r2SCAN predicts that Ba5Ta4O15 (P-3m1) has a thermal pressure at 300 K (a) of 4.2 MPa/K, a thermal pressure at 300 K (b) of 4.2 MPa/K and a thermal pressure at 300 K (c) of 3.7 MPa/K.
r2SCAN gives orthorhombic Ba2SiO4 (No. 62) a thermal pressure at 300 K (a) of 3.3 MPa/K, a thermal pressure at 300 K (b) of 4.4 MPa/K and a thermal pressure at 300 K (c) of 2.8 MPa/K.
r2SCAN predicts that α-Si3N4 has a thermal pressure at 300 K (a) of 0.82 MPa/K, a thermal pressure at 300 K (b) of 0.82 MPa/K and a thermal pressure at 300 K (c) of 0.87 MPa/K.
r2SCAN predicts that HfMn6Ge6 (P6/mmm) has a thermal pressure at 300 K (a) of 5.3 MPa/K, a thermal pressure at 300 K (b) of 5.3 MPa/K and a thermal pressure at 300 K (c) of 4.6 MPa/K.
r2SCAN+rVV10 gives MnAl2Te4 (No. 121) a thermal pressure at 300 K (a) of 0.80 MPa/K, a thermal pressure at 300 K (b) of 0.80 MPa/K and a thermal pressure at 300 K (c) of 0.72 MPa/K.
r2SCAN predicts that InAlP2 (No. 115) has a thermal pressure at 300 K (a) of 0.99 MPa/K, a thermal pressure at 300 K (b) of 0.99 MPa/K and a thermal pressure at 300 K (c) of 1.0 MPa/K.
r2SCAN predicts that CrNb4S8 (No. 194) has a thermal pressure at 300 K (a) of 2.1 MPa/K, a thermal pressure at 300 K (b) of 2.1 MPa/K and a thermal pressure at 300 K (c) of 2.0 MPa/K.
r2SCAN predicts that cotunnite HfO2 (No. 62) has a thermal pressure at 300 K (a) of 7.5 MPa/K, a thermal pressure at 300 K (b) of 6.5 MPa/K and a thermal pressure at 300 K (c) of 4.3 MPa/K.